First-principles data

According to DFT (PBEsol), monoclinic SnCd2Ag4GeS8 (space group No. 6) has a unit-cell volume (16 atoms) of 368.0 Å³ and a volume per atom of 23.00 Å³.